- TlGa5(OH)6F12 in P-1, No. 2: r2SCAN unit-cell volume (Z = 1) 303.9 Å³
- Ti4TaC4 in I4/m, No. 87: PBEsol unit-cell volume (18 atoms) 201.3 Å³